{"formula": "Sb2Te3", "sg": "R-3m", "case": "sheet, 3 layers", "xc": "SevenNet-0+D3(BJ) (machine-learned potential)", "cleavage energy [J/m2]": 0.43}
{"formula": "monoclinic BiSb₃Se₃Te₃", "sg": "Cm", "case": "nanosheet, 1-layer", "xc": "PBE+D3(BJ)", "cleavage energy [J/m2]": 0.42}
{"formula": "InSb3Te6", "sg": "Pm", "case": "sheet, 1 layer", "xc": "PET-OMAD-S+D3(BJ) (machine-learned potential)", "cleavage energy [J/m2]": 0.77}
{"formula": "HfZr2TiS8", "sg": "Amm2", "case": "sheet, 1 layer", "xc": "MACE-MPA-0+D3(BJ) (machine-learned potential)", "cleavage energy [J/m2]": 0.36}
{"formula": "hexagonal IMoP", "sg": "P6₃mc", "case": "nanosheet, 3 layers thick", "xc": "r2SCAN+D3(BJ)", "cleavage energy [J/m2]": 1.04}
{"formula": "monoclinic Bi₄SSeTe₄", "sg": "C2/m", "case": "nanosheet, 1-layer", "xc": "PET-OMAD-S+D3(BJ) (machine-learned potential)", "cleavage energy [J/m2]": 0.68}
{"formula": "2H-cadmium diiodide", "sg": "P3̄m1", "case": "nanosheet, 2 layers thick", "xc": "PBE+D3(BJ)", "cleavage energy [J/m2]": 0.23}
{"formula": "monoclinic Hf₄S₅Se₃", "sg": "Cm", "case": "nanosheet, 1-layer", "xc": "SevenNet-0+D3(BJ) (machine-learned potential)", "cleavage energy [J/m2]": 0.42}
{"formula": "AlCl3", "sg": "C2/m", "case": "sheet, 1 layer", "xc": "r2SCAN+D4", "cleavage energy [J/m2]": 0.16}
{"formula": "Td-tungsten(IV) telluride", "case": "nanosheet, 2 layers thick", "xc": "PBE+D3(BJ)", "cleavage energy [J/m2]": 0.59}
{"formula": "trigonal H₂O₂Zn", "sg": "P3̄m1", "case": "nanosheet, 1-layer", "xc": "r2SCAN+D3(BJ)-ATM", "cleavage energy [J/m2]": 0.55}
{"formula": "PtS2", "sg": "P-3m1", "case": "sheet, 1 layer", "xc": "PBE+D3(BJ)", "cleavage energy [J/m2]": 0.57}
{"formula": "monoclinic Bi₂InSbTe₆", "sg": "Pm", "case": "nanosheet, 2 layers thick", "xc": "MACE-MPA-0+D3(BJ) (machine-learned potential)", "cleavage energy [J/m2]": 0.49}
{"formula": "MoReS4", "sg": "Cm", "case": "sheet, 2 layers", "xc": "PBE+D3(BJ)", "cleavage energy [J/m2]": 0.59}
{"formula": "rhombohedral GaSTeTl", "sg": "R3m", "case": "nanosheet, 2 layers thick", "xc": "PBE+D3(BJ)", "cleavage energy [J/m2]": 0.33}
{"formula": "trigonal AuSScSe", "sg": "P3m1", "case": "nanosheet, 2 layers thick", "xc": "PET-MAD-S 1.6+D3(BJ) (machine-learned potential)", "cleavage energy [J/m2]": 0.42}
{"formula": "orthorhombic palladium disulfide", "sg": "Pbca", "case": "nanosheet, 3 layers thick", "xc": "rev-vdW-DF2", "cleavage energy [J/m2]": 0.43}
{"formula": "rhombohedral Bi₂MnSe₂Te₂", "sg": "R3m", "case": "nanosheet, 2 layers thick", "xc": "MACE-MPA-0+D3(BJ) (machine-learned potential)", "cleavage energy [J/m2]": 0.50}
{"formula": "monoclinic HfSe₄Ti", "sg": "C2/m", "case": "nanosheet, 1-layer", "xc": "PBE+D3(BJ)", "cleavage energy [J/m2]": 0.48}
{"formula": "2H-niobium(IV) sulfide", "case": "nanosheet, 2 layers thick", "xc": "PBE+D3(BJ)", "cleavage energy [J/m2]": 0.54}
{"formula": "trigonal MoSeTe", "sg": "P3̄m1", "case": "nanosheet, 2 layers thick", "xc": "PET-MAD-S 1.6+D3(BJ) (machine-learned potential)", "cleavage energy [J/m2]": 0.45}
{"formula": "NbSTe", "sg": "R3m", "case": "sheet, 2 layers", "xc": "rev-vdW-DF2", "cleavage energy [J/m2]": 0.45}
{"formula": "Mg4H2O5", "sg": "P-3m1", "case": "sheet, 1 layer", "xc": "PET-OMAD-S+D3(BJ) (machine-learned potential)", "cleavage energy [J/m2]": 0.94}
{"formula": "monoclinic Ga₅InTe₆", "sg": "Cm", "case": "nanosheet, 1-layer", "xc": "r2SCAN+D3(BJ)", "cleavage energy [J/m2]": 0.24}
{"formula": "CdI2-type magnesium diiodide", "sg": "P3̄m1", "case": "nanosheet, 1-layer", "xc": "r2SCAN+D3(BJ)", "cleavage energy [J/m2]": 0.19}
{"formula": "monoclinic GeP (germanium monophosphide)", "sg": "C2/m", "case": "nanosheet, 2 layers thick", "xc": "MACE-MPA-0+D3(BJ) (machine-learned potential)", "cleavage energy [J/m2]": 0.58}
{"formula": "tetradymite-type Sb₂SeTe₂", "case": "nanosheet, 3 layers thick", "xc": "PBE+D3(BJ)", "cleavage energy [J/m2]": 0.46}
{"formula": "GeSSe", "sg": "P3m1", "case": "sheet, 2 layers", "xc": "r2SCAN+D3(BJ)", "cleavage energy [J/m2]": 0.33}
{"formula": "rhombohedral Bi₂GeTe₄", "sg": "R3m", "case": "nanosheet, 2 layers thick", "xc": "LDA", "cleavage energy [J/m2]": 0.43}
{"formula": "monoclinic GaTe", "sg": "C2/m", "case": "sheet, 2 layers", "xc": "r2SCAN+D3(BJ)", "cleavage energy [J/m2]": 0.27}
{"formula": "monoclinic FePTe₃", "sg": "C2/m", "case": "nanosheet, 2 layers thick", "xc": "rev-vdW-DF2", "remark": "doubtful", "cleavage energy [J/m2]": 0.42}
{"formula": "orthorhombic BiI₂S₂Sb", "sg": "Pmc2₁", "case": "nanosheet, 2 layers thick", "xc": "PET-MAD-S 1.6+D3(BJ) (machine-learned potential)", "cleavage energy [J/m2]": 0.51}